r2SCAN gives the (110) surface plane of MnMoZr (#63) a r2SCAN energy change on adsorption of NH3 without dissociation of -1.18 eV.